CsVPS5 (P-1) | r2SCAN+rVV10 | net moment 1.00 μB/formula unit
MnAu6Cd (C2/m) | r2SCAN (remark: another spin order may be lower) | net moment per formula unit 4.40 μB